compound  symmetry  case  method  remark  result  experimental value
RuHf$_{15}$O$_{32}$  No. 1  -  r2SCAN meta-GGA  the magnetic order is undecided  total magnetic moment per atom 0.04 Bohr magnetons per atom  -
Hf3TiS3Se5  -  sheet  TM  -  EA 5.31 eV  -
MgInGaSe4  I-4  at 600 K  r²SCAN+rVV10  -  third-order anharmonic force in classically sampled thermal configurations as a percent of the harmonic force 27; 4ph percentage of the scattering rate of heat-carrying modes 16; wave-like tunneling share of κ$_{L}$ in percent 4  -
rutile IrO$_{2}$  -  +1% uniaxial deformation along [110]  r2SCAN meta-GGA  -  bulk resistivity at room temperature 8.9 μΩ-cm  unstrained IrO2 (rutile, P42/mnm): resistivity = 49 μΩ cm (300 K)
Co$_{2}$V$_{2}$O$_{11}$Se$_{2}$  No. 11  -  r²SCAN+U  -  incompressibility 63 GPa  -
Al$_{2}$Fe$_{9}$Ta  No. 123  -  r2SCAN meta-GGA  -  tantalum electric field gradient (V$_{zz}$) -9.57 ×10²¹ V/m²; Ta-site field-gradient asymmetry parameter 0.00; magnitude of C$_{Q}$(Ta) 734 MHz; highest nuclear quadrupole resonance frequency of tantalum 157 MHz; aluminum electric field gradient (V$_{zz}$) -0.12 ×10²¹ V/m²; Al-site field-gradient asymmetry parameter 0.00  -
CuBSSe  No. 9  -  PET-OMAD-S (machine-learned potential)  -  Hill shear modulus 55.84 GPa; Young's modulus (Voigt–Reuss–Hill average) 143.0 GPa; Hill-averaged Poisson ratio 0.281; isotropic aggregate V$_{P}$ 5.986 km/s; transverse sound velocity v$_{t}$ of the polycrystalline aggregate 3.306 km/s; Debye temperature from elastic constants 444.1 K  -
BiAgBa$_{2}$  No. 225  -  r²SCAN+rVV10  -  total magnetic moment per atom 0.00 Bohr magnetons per atom  -
SbN3  R3  -  DFT-LDA  -  mean atomic volume 12.3 A^3/atom  -
MnB$_{4}$O$_{7}$  No. 31  -  r²SCAN+U  -  theoretical VBM–CBM gap 4.93 eV  -
Ti4TaC5  I4/m  -  r2SCAN meta-GGA  -  magnitude of C$_{Q}$(Ta) 95.1 MHz; highest nuclear quadrupole resonance frequency of tantalum 20.4 MHz  -
SnIn$_{2}$Te  No. 122  negative charge carriers (e⁻)  HSE06 + SOC  -  maximum power factor divided by relaxation time at 300 K 0.49 ×10¹⁰ W/(m K² s); maximum power factor divided by relaxation time at 600 K 1.8 ×10¹⁰ W/(m K² s); maximum power factor divided by relaxation time at 900 K 6.3 ×10¹⁰ W/(m K² s)  -
NbCsCl$_{3}$  No. 194  cell parameters taken from CsVCl$_{3}$  TASK  doubtful: the k-mesh, or the interpolation on it, may be too coarse  density of states N(E) averaged over approximately E$_{F}$ ± 0.2 eV 0.522 states/eV per atom  -
C$_{12}$H$_{6}$N$_{4}$O$_{2}$Zn  No. 7  -  r²SCAN and r²SCAN+rVV10  signs depend on the cell's orientation  electro-optic tensor element r$_{21}$ 1.05 pm/V; electro-optic tensor element r$_{42}$ -0.82 pm/V; electro-optic tensor element r$_{11}$ -0.81 pm/V; electro-optic tensor element r$_{62}$ 0.74 pm/V; electro-optic tensor element r$_{23}$ -0.33 pm/V; electro-optic tensor element r$_{31}$ 0.22 pm/V  -
MgNi$_{2}$Nb  No. 123  cell parameters taken from NbNi$_{2}$In  DFT (PBEsol)  -  product of resistivity and electron mean free path in the ab plane 12.82 10⁻¹⁶ Ω m²; out-of-plane (c-axis) ρλ product 14.08 10⁻¹⁶ Ω m²  -
Sr2ScGaO5  Cmc21  -  r2SCAN meta-GGA  -  elastic constant C$_{44}$ 62.3 GPa; elastic constant C$_{55}$ 55.2 GPa; elastic constant C$_{66}$ 71.5 GPa  -
NdTe$_{2}$  No. 129  -  r²SCAN + SOC  The undoped crystal's own electrons and holes change the coefficient by 10 μV/K or more up to 10²⁰ per cm³ at 300 K, up to 10²¹ at 600 K and up to 10²¹ at 900 K, and the second set's often at heavier doping and lower temperature too. Those values, of which some even have their sign reversed, hang on the overlap, and on giving electrons and holes the same relaxation time. r2SCAN can close a real gap  Seebeck tensor component S$_{aa}$ at 300 K without doping 1 μV K⁻¹; Seebeck tensor component S$_{aa}$ at 600 K without doping 2 μV K⁻¹; Seebeck tensor component S$_{aa}$ at 900 K without doping 1 μV K⁻¹; intrinsic c-axis thermopower at 300 K -18 μV K⁻¹; intrinsic c-axis thermopower at 600 K -38 μV K⁻¹; intrinsic c-axis thermopower at 900 K -51 μV K⁻¹  -
CsSbH$_{2}$Cl$_{8}$  No. 2  -  r²SCAN+rVV10 shifted to the HSE06 gap  -  refractive index at 589 nm in a direction 34° from the b axis 1.77; principal refractive index at 589 nm (31° from a) 1.78; n at 589 nm along the indicatrix axis 28° from the crystallographic c axis 1.82  -
V$_{4}$S$_{9}$Br$_{4}$  No. 129  temperature: 300 K  r²SCAN+rVV10  -  κ$_{L}$ ∥ a (within one 100 nm grain) 1.6 W/m·K; intragranular κ$_{lat}$ along the b axis (grain size 100 nm) 1.6 W/m·K; single-grain lattice thermal conductivity κ$_{l}$ (c axis, 100 nm grain) 0.46 W/m·K  -
MgAg5Ga2  I4/mmm  -  r2SCAN meta-GGA  -  average Mg Bader charge 1.58 e; average Ag Bader charge -0.31 e; average Ga Bader charge -0.01 e  -
SnUIn$_{2}$Br$_{8}$  No. 2  -  r²SCAN+U  -  magnitude of the spin contribution to the uranium magnetic moment in the presence of SOC 1.86 μB; net spin magnetic moment including spin–orbit interaction 1.90 μB per formula unit  -
BaZnSb2  I4/mmm  -  r²SCAN+rVV10  -  imaginary part of the dielectric constant due to interband transitions at 3 eV 19; imaginary part of the dielectric constant due to interband transitions at 5 eV 9.5  -
Cu$_{2}$SiTe$_{3}$  No. 44  -  r²SCAN+rVV10  -  theoretical E$_{g}$ (with SOC) 0.00 eV  -
Al$_{2}$Au$_{3}$Sr  No. 191  -  SevenNet-0 (machine-learned potential)  -  mean atomic volume 21.3 A^3/atom  -
ZnFe$_{13}$Pr$_{6}$  No. 140  -  r2SCAN meta-GGA  -  closest Fe–Fe contact distance 2.45 Å; Pr–Fe nearest-neighbor distance 3.03 Å; Pr–Zn nearest-neighbor distance 3.21 Å  -
PdCoPt$_{6}$Fe$_{8}$  No. 2  at 15 GPa  DFT (PBEsol)  -  density of states N(E) averaged over approximately E$_{F}$ ± 0.4 eV 0.917 states/eV per atom; spin polarisation near the Fermi level -9.57 %; highest spin magnetic moment among all atomic sites 2.772 μB  -
a-WMoB (atomic ratio W:Mo:B = 59:31:10)  -  -  r2SCAN meta-GGA  a learned potential made the glass; some cells are partly ordered  density d 15.1 g/cm³  -
Hg$_{4}$Pd$_{3}$  No. 123  -  r²SCAN+rVV10  -  ρ$_{calc}$ 14.02 g/cm³; E$_{coh}$ per atom 2.52 eV per atom; Fermi-level density of states 0.312 per eV per atom  -
Sn$_{4}$OS$_{3}$  No. 31  -  r²SCAN+rVV10  -  elastic constant C$_{44}$ 12.0 GPa; elastic constant C$_{55}$ 19.4 GPa; elastic constant C$_{66}$ 16.2 GPa  -
Sn$_{2}$TlLiBr$_{6}$  No. 146  -  r²SCAN+rVV10  -  E above hull 72 meV/atom; E$_{coh}$ per atom 2.96 eV per atom; ρ$_{calc}$ 4.72 g/cm³; formation energy per atom including spin-orbit coupling -0.958 eV per atom  -
Mg$_{2}$Ba$_{2}$Sb$_{3}$  No. 12  -  HSE06 + SOC  -  ratio of electrical conductivity to relaxation time along the highest-conductivity axis at 600 K without doping 0.022 ×10¹⁸ per Ω m s; ratio of electrical conductivity to relaxation time along the highest-conductivity axis at 900 K without doping 0.30 ×10¹⁸ per Ω m s; undoped electrical conductivity normalised by relaxation time τ (second principal axis, 600 K) 0.010 ×10¹⁸ per Ω m s; undoped electrical conductivity normalised by relaxation time τ (second principal axis, 900 K) 0.13 ×10¹⁸ per Ω m s; undoped conductivity-to-relaxation-time ratio in the third most conductive principal direction at 600 K 0.0018 ×10¹⁸ per Ω m s; undoped conductivity-to-relaxation-time ratio in the third most conductive principal direction at 900 K 0.023 ×10¹⁸ per Ω m s  -
CoNb2S6  P-1  at 300 K  r²SCAN+rVV10  -  third-order anharmonic force in classically sampled thermal configurations as a percent of the harmonic force 15; 4ph percentage of the scattering rate of heat-carrying modes 7; wave-like tunneling share of κ$_{L}$ in percent 3  -